| crystal | symmetry | theory | volume of the unit cell [Å³] | number of atoms in the cell |
|---|---|---|---|---|
| Pd2In3 | P-3m1 | r2SCAN | 99.85 | 5 |